First-principles data

Calculations on GaN/In0.125Al0.4375Ga0.4375N on GaN(0001) with HSE06 + spin-orbit coupling yield a conduction-band offset (In0.125Al0.4375Ga0.4375N minus GaN) of 0.113 eV, a theoretical band gap Eg of GaN of 3.22 eV and a theoretical band gap Eg of In0.125Al0.4375Ga0.4375N of 3.55 eV.
Calculations on zinc-blende MgSe with DFT-r2SCAN yield a volume per atom of 26 Å3/atom.
With DFT-r2SCAN, we obtain for HgZr(AsO4)2 (C2/m) a theoretical bandgap energy of 3.4 eV.
Calculations on conduction-band electrons in CrO3 (Ama2) with r2SCAN + spin-orbit coupling (remark: The electrons are so heavy that they may hop rather than move in bands, which the calculation assumes) yield a Seebeck coefficient at room temperature and a carrier concentration of 1e+18 cm⁻³ of -807 μV/K, a Seebeck coefficient at room temperature and a carrier concentration of 1e+19 cm⁻³ of -608 μV/K, a Seebeck coefficient at room temperature and a carrier concentration of 1e+20 cm⁻³ of -410 μV/K and a Seebeck coefficient at room temperature and a carrier concentration of 1e+21 cm⁻³ of -213 μV/K.
With rMGGAC, we obtain for AgBSi4N4 (P-43m) a theoretical bandgap energy of 0.9 eV.
With DFT-r2SCAN, we obtain for La6CoIn2C (R-3) a Vzz at the C nucleus of -0.09 ×10²¹ V/m² and a carbon electric field gradient (EFG) asymmetry parameter of 0.00.
With DFT-r2SCAN, we obtain for the a-ZrO2/largely disordered CdLa interface (remark: a learned potential made the glass; this method failed its lab check) an effective work function (EWF) of 3.477 eV.
With r2SCAN + spin-orbit coupling, we obtain for p-type conduction in CaB5O7F3 (Cmc2_1) a largest ratio of power factor to scattering time at room temperature of 10 ×10¹⁰ W/(m K² s), a largest ratio of power factor to scattering time at 600 K of 17 ×10¹⁰ W/(m K² s) and a largest ratio of power factor to scattering time at 900 K of 18 ×10¹⁰ W/(m K² s).
Calculations on the 121Sb Mössbauer parameters of RbRhIrSb2 (I-4m2) with r2SCAN+rVV10 yield a δ(Sb) relative to InSb of 0.65 mm/s, a signed quadrupole coupling constant (QCC) of Sb of 4.04 mm/s, a Vzz at the Sb nucleus of -9.23 ×10²¹ V/m² and an antimony electric field gradient (EFG) asymmetry parameter of 0.10.
Calculations on Ra2SrV2O8 (R3m) with DFT-HSE06 yield a theoretical bandgap energy of 5.3 eV.
Calculations on Y2O2Te (Fddd) with DFT-r2SCAN yield a second-order elastic constant C44 of 33.1 GPa, a second-order elastic constant C55 of 67.1 GPa and a second-order elastic constant C66 of 37.6 GPa.
With r2SCAN+rVV10, we obtain for I4/m digallium pentatelluride (101)/Pnma yttrium scandate (100) an interfacial work of separation of 0.87 J m⁻², a minimum atom–atom distance between film and substrate of 1.86 angstrom and an interfacial dipole shift of 0.80 eV.